formula & symmetry & system & functional & frequency of the lowest Γ-point optical mode (negative values denote imaginary frequencies) [cm⁻¹] \\
\hline
ordered HgSe$_{0.4}$Te$_{0.6}$ & R3m, no. 160 & uniaxially strained by +1.5% along [1$\bar{1}$00] & DFT (PBEsol) & 15.88 \\